First-principles data

Task: estimate the DFT (PBEsol) result for V_{Al}⁰ in a sheet of magnesium aluminium hydride (44 atoms/cell) (remark: doubtful).
Answer: computed width of the largest electronic gap close to EF 1.679 eV

Task: estimate the r2SCAN meta-GGA result for Ti2VB6 (P6/mmm).
Answer: ρ 4.73 g/cc, decomposition energy (negative if stable) 4 meV per atom, cohesion energy 6.68 eV atom⁻¹ and DOS at the Fermi level 0.29 per eV per atom

Task: estimate the r2SCAN meta-GGA result for HfTa4C5 (I4/m).
Answer: formation enthalpy -0.78 eV atom⁻¹

Task: estimate the vdW-DF result for collapsed tetragonal calcium iron arsenide.
Answer: DOS within ~0.2 eV of EF 0.636 states/eV per atom

Q: What does r2SCAN meta-GGA give for Ba(OH)F (Pmn21)?
A: The ρ is 4.12 g/cc, the decomposition energy (negative if stable) is 60 meV per atom and the cohesion energy is 4.74 eV atom⁻¹.

Task: estimate the DFT (PBEsol) result for the Ti-Mo compound TiMo3 (Cmmm).
Answer: lowest q = 0 optical phonon frequency ν_opt (minus sign if imaginary) 110.9 cm^-1, electron-phonon interaction constant lambda 0.577 and mean free path of electrons at room temperature 6.888 nm

Task: estimate the HSE06 hybrid DFT result for RbAuH2 (rubidium gold hydride) (I4/mcm).
Answer: computed smallest direct gap 3.34 eV

Task: estimate the HSE06@PBE result for the (11-20) surface of ordered Si0.5Ge0.5 (P3m1) (4.0 Å layer with hydrogen surface passivation).
Answer: VBM depth below vacuum 5.44 eV